DFT results

| Formula | Space group | Functional | Remark | Calculated VBM–CBM gap [eV] |
|---|---|---|---|---|
| ZnAlAsS | R3m | r2SCAN | - | 1.8 |
| NiP3O9 | Pccn | HSE06 | - | 2.0 |
| PrMgSn | #139 | r2SCAN | 4f levels left out | 0.0 |
| Zr6ON2 | #58 | HSE06 | - | 0.0 |